First-principles data

Mo8N5 (space group P-4m2) | DFT (r2SCAN) | cell volume V (Z = 1): 149.6 Å³
Ti3Co2Li3 (space group P-62m) | MACE-MPA-0 (machine-learned potential) | cell volume V (Z = 1): 118.8 Å³ | volume per atom: 14.85 Å³
AcNiGa3 (space group I4mm) | DFT (r2SCAN) | cell volume V (10 atoms): 198.2 Å³
LuAgCuAl (space group F-43m) | SCAN | cell volume V: 271.1 Å³ | number of atoms in the cell: 16 | volume per atom: 16.94 Å³
NaAgO2 (space group Cmcm) | DFT (r2SCAN) | cell volume V: 228.1 Å³ | number of formula units Z: 4 | volume per atom: 14.25 Å³
ordered Hg0.8Zn0.2Te (space group Imm2) | vdW-DF-cx | cell volume V (20 atoms): 657.0 Å³
FeRu4In5 (space group P4/mmm) | MS-PBEl | cell volume V: 164.4 Å³ | number of formula units Z: 1
Y6GaC2Pb (space group P4/mmm) | DFT (LDA) | cell volume V: 218.9 Å³ | number of formula units Z: 1 | volume per atom: 21.89 Å³
MoCoNi2Si5 (space group Imm2) | DFT-PBEsol | cell volume V (18 atoms): 238.6 Å³ | volume per atom: 13.26 Å³
CrSn3 (space group I4/mmm) | PET-OMat-S (machine-learned potential) | cell volume V: 392.1 Å³ | number of formula units Z: 4
CdAl2Se4 (cadmium aluminum selenide) (space group I-42m) | DFT (r2SCAN) | cell volume V (14 atoms): 361.3 Å³
InS (space group R-3m) | PET-MAD-S 1.6+D3(BJ) (machine-learned potential) | cell volume V (hexagonal axes): 316.1 Å³ | number of atoms in the cell: 12
ZrNb3C3 (space group R3m) | N12 | cell volume V (hexagonal axes, Z = 3): 263.2 Å³
Ba5In2Sn (space group I4/mcm) | DFT (r2SCAN) | cell volume V (Z = 4): 1429 Å³ | volume per atom: 44.65 Å³
YCu3O4 (space group Pm-3n) | DFT-PBE | cell volume V: 180.2 Å³ | number of atoms in the cell: 16
HgHF (space group F-43m) | PBE+rVV10L | cell volume V: 165.6 Å³ | number of atoms in the cell: 12
Zr2PdAu3Al2 (space group P3m1) | EAM (force field) | cell volume V: 158.2 Å³ | number of formula units Z: 1
Pd6BiSe2 (space group I4mm) | DFT (r2SCAN) | cell volume V (18 atoms): 333.2 Å³
Au3InAl2 (space group P4/mmm) | PET-OMat-S (machine-learned potential) (remark: doubtful: it relaxed to a cell whose proportions differ from the given one's by over 8%) | cell volume V: 110.5 Å³ | number of formula units Z: 1
Mo3Al5 (space group Cmmm) | MS2 | cell volume V: 239.8 Å³ | number of atoms in the cell: 16 | volume per atom: 14.99 Å³
InGa3Al4 (space group Pm) | PET-OMat-S (machine-learned potential) | cell volume V: 151.8 Å³ | number of atoms in the cell: 8
YP12I3 (space group P-1) | r2SCAN+rVV10 | cell volume V (Z = 2): 797.8 Å³ | volume per atom: 24.93 Å³
Co3Ir2Ga4Al (space group C2/m) | DFT (r2SCAN) | cell volume V (Z = 4): 502.8 Å³
Sr2RhTaO6 (space group Fm-3m) | DFT (r2SCAN) | cell volume V: 502.8 Å³ | number of formula units Z: 4
rock-salt BaS (space group Fm-3m) | optB88-vdW | cell volume V: 261.1 Å³ | number of atoms in the cell: 8 | volume per atom: 32.64 Å³
Na2LiSbO4 (space group P-6m2) | revPBE | cell volume V: 114.0 Å³ | number of formula units Z: 1
C2N4O4S3 (space group C2/c) | r2SCAN+D3(BJ) | cell volume V: 775.8 Å³ | number of formula units Z: 4
HfVN2 (space group P-6m2) | DFT-PBE | cell volume V (4 atoms): 41.15 Å³
PtAl4Ga (space group P4/mmm) | DFT-PBEsol | cell volume V: 105.5 Å³ | number of formula units Z: 1
CuAg3Hg2Sn2S4Se4 (space group P1) | DFT (r2SCAN) | cell volume V: 407.1 Å³ | number of atoms in the cell: 16
Hg2Zn8S2Te3Se5 (space group C2) | DFT (LDA) | cell volume V: 940.1 Å³ | number of formula units Z: 2
KScHf2O6 (space group Amm2) | DFT-PBEsol | cell volume V (Z = 2): 270.9 Å³ | volume per atom: 13.54 Å³